Simulation summary

At the PBEsol level, PbHg4S5 (I4/mmm, no. 139) shows a volume of the conventional unit cell of 427.9 Å³ and a number of formula units Z of 2.

According to LDA, Pb3Se2S (Cmcm, no. 63) has a volume of the conventional unit cell of 661.4 Å³ and a number of atoms in the cell of 24.

According to PBEsol, LuGaO3 (P63/mmc, no. 194) has a unit cell volume (Z = 2) of 121.1 Å³.

According to HSE06, YCd4O(BO3)3 (Cm, no. 8) has a volume of the conventional unit cell (36 atoms) of 429.5 Å³.

At the HSEsol level, NaBaP (P63/mmc, no. 194) shows a unit cell volume of 165.5 Å³, a number of atoms in the cell of 6 and a volume per atom of 27.59 Å³.

According to r²SCAN, YZr2Rh (Immm) has a cell volume V (Z = 2) of 177.1 Å³ and a volume per atom of 22.14 Å³.

At the LDA level, Cs2CdTiO4 (I-4) shows a unit cell volume of 304.5 Å³, a number of atoms in the cell of 16 and a volume per atom of 19.03 Å³.

According to r²SCAN, SrCaRh4B4 (F222) has a unit-cell volume (40 atoms) of 588.8 Å³.

At the HSE06 level, LaRh (Cmcm, no. 63) shows a unit cell volume (8 atoms) of 186.2 Å³.

At the PBE level, NbAg (Pm-3m) shows a volume of the unit cell (Z = 1) of 36.26 Å³.

According to PBE, La2GaAlO6 (P4/mmm, no. 123) has a cell volume V (10 atoms) of 116.2 Å³.

According to HSE06, tetragonal thallium monoselenide has a cell volume V of 475.0 Å³ and a number of atoms in the cell of 16.